Compound, Space group, System, Functional, Result
AlBeGaTe₄, "I4̄, tetragonal", -, Boltzmann equation in r2SCAN, "share of the lattice thermal conductivity that is tunnelling between modes at 300 K by the Boltzmann equation in r2SCAN 0.41 %; ratio of the best direction's lattice thermal conductivity to the worst's at 300 K by the Boltzmann equation in r2SCAN 1.06; lattice thermal conductivity in its worst direction at 300 K by the Boltzmann equation in r2SCAN 8.28 W/(m K); mean width of the phonons, as a share of their frequency, in r2SCAN at 300 K 0.6 %; mean lattice thermal conductivity in r2SCAN at 300 K 8.44 W/(m K)"
Al₄O₉Rh₂, "C2/m, monoclinic", -, Boltzmann equation in r2SCAN, "share of the lattice thermal conductivity that is tunnelling between modes at 300 K by the Boltzmann equation in r2SCAN 2.25 %; ratio of the best direction's lattice thermal conductivity to the worst's at 300 K by the Boltzmann equation in r2SCAN 3.13; lattice thermal conductivity in its worst direction at 300 K by the Boltzmann equation in r2SCAN 13.91 W/(m K); mean width of the phonons, as a share of their frequency, at 300 K by the Boltzmann equation in r2SCAN 0.69 %; mean lattice thermal conductivity in r2SCAN at 300 K 25.2 W/(m K)"
Zn2SnSiN4, Pmn21, -, Boltzmann equation in r2SCAN, "share of the lattice thermal conductivity that is tunnelling between modes at 300 K by the Boltzmann equation in r2SCAN 0.40 %; ratio of the best direction's lattice thermal conductivity to the worst's at 300 K by the Boltzmann equation in r2SCAN 1.28; lattice thermal conductivity in its worst direction at 300 K by the Boltzmann equation in r2SCAN 32.32 W/(m K); mean width of the phonons, as a share of their frequency, in r2SCAN at 300 K 0.7 %; mean lattice thermal conductivity in r2SCAN at 300 K 37.92 W/(m K)"
CdZnSb4, P21/c, -, Boltzmann equation in r2SCAN+rVV10, "share of the lattice thermal conductivity that is tunnelling between modes at 300 K by the Boltzmann equation in r2SCAN 2.64 %; ratio of the best direction's lattice thermal conductivity to the worst's at 300 K by the Boltzmann equation in r2SCAN 1.42; lattice thermal conductivity in its worst direction at 300 K by the Boltzmann equation in r2SCAN 3.58 W/(m K); mean width of the phonons, as a share of their frequency, at 300 K by the Boltzmann equation in r2SCAN 1.44 %; mean lattice thermal conductivity at 300 K by the Boltzmann equation in r2SCAN 4.11 W/(m K)"
CsIr₄O₂₄Rb₃Ta₄, "Pmm2, orthorhombic", temperature: 300, Boltzmann equation in r2SCAN, share of the lattice thermal conductivity that is tunnelling between modes at 300 K by the Boltzmann equation in r2SCAN 25.85 %
calcium selenite, "Pnma, orthorhombic", -, Boltzmann equation in r2SCAN, "share of the lattice thermal conductivity that is tunnelling between modes at 300 K by the Boltzmann equation in r2SCAN 6.82 %; ratio of the best direction's lattice thermal conductivity to the worst's at 300 K by the Boltzmann equation in r2SCAN 1.16; lattice thermal conductivity in its worst direction at 300 K by the Boltzmann equation in r2SCAN 4.50 W/(m K); mean width of the phonons, as a share of their frequency, at 300 K by the Boltzmann equation in r2SCAN 2.12 %; mean lattice thermal conductivity in r2SCAN at 300 K 4.91 W/(m K)"
manganese monotelluride, "F4̄3m, cubic", -, Boltzmann equation in r2SCAN+rVV10, "share of the lattice thermal conductivity that is tunnelling between modes at 300 K by the Boltzmann equation in r2SCAN 0.97 %; mean width of the phonons, as a share of their frequency, at 300 K by the Boltzmann equation in r2SCAN 1.37 %"
pyroxene-type BiGaO₃, -, -, Boltzmann equation in r2SCAN, "share of the lattice thermal conductivity that is tunnelling between modes at 300 K by the Boltzmann equation in r2SCAN 15.33 %; ratio of the best direction's lattice thermal conductivity to the worst's at 300 K by the Boltzmann equation in r2SCAN 2.12; lattice thermal conductivity in r2SCAN at 300 K in the worst direction 1.89 W/(m K); mean width of the phonons, as a share of their frequency, at 300 K by the Boltzmann equation in r2SCAN 2.80 %; mean lattice thermal conductivity at 300 K by the Boltzmann equation in r2SCAN 3.02 W/(m K)"